Computed values

Calculations on I4/mcm Ta2B(211) on Fm-3m TiC(100) with r2SCAN+rVV10 yield an interface separation energy of 3.82 J m-2, a minimum interfacial distance of 1.62 Å and a V_CPD of -0.0145 eV.

With r2SCAN+rVV10, we obtain for Nd2O2Te(103) (I4/mmm) deposited on Ge(110) (Fd-3m), lattice match 2 an interface separation energy of 1.01 J m-2, a minimum interfacial distance of 1.89 Å and an interfacial dipole of -1.04 eV.

With r2SCAN+rVV10, we obtain for Li(110) (Im-3m) deposited on Ac(111) (Fm-3m), lattice match 3 an interface separation energy of 1.14 J m-2, a minimum interfacial distance of 3.25 Å and a V_CPD of 0.0975 eV.

With r2SCAN+rVV10, we obtain for PdCu3(110) (Pm-3m) deposited on NaI(110) (Fm-3m) (remark: this method failed a lab check: work of separation) an interface separation energy of 0.88 J m-2.